First-principles data

| Formula | Space group | Theory | Calculated lowest direct bandgap [eV] |
|---|---|---|---|
| Li2Be2PAs | P-6m2 | HSE06 | 2.427 |